Calculated properties

HISS gives trigonal Ru-Al-Ni compound Ru3AlNi2 [P3m1] a conventional cell volume of 74.07 Å³ and a number of atoms in the cell of 6. LDA gives AgH4WNS4 [I-4] a conventional cell volume of 335.6 Å³, a number of formula units Z of 2 and a volume per atom of 15.25 Å³. BLYP predicts that CsCl-type IrGa [Pm-3m] has a conventional cell volume (Z = 1) of 30.34 Å³. r2SCAN+SOC predicts that orthorhombic Ta-Au compound TaAu [Cmme] has a conventional cell volume (Z = 4) of 140.0 Å³. r²SCAN predicts that tetragonal Ti-Cd compound TiCd [P4/nmm] has a conventional cell volume (4 atoms) of 74.92 Å³. r²SCAN predicts that tetragonal Al-Sc-In compound AlSc2In [P4/mmm] has a conventional cell volume of 83.43 Å³ and a number of formula units Z of 1. PET-OMat-S (machine-learned potential) predicts that CoAg3Cu2 [P4mm] has a conventional cell volume (Z = 1) of 87.97 Å³. GGA-PBEsol predicts that MgCrO2 [P4/mmm] (remark: not the ground state) has a conventional cell volume of 40.07 Å³ and a number of atoms in the cell of 4.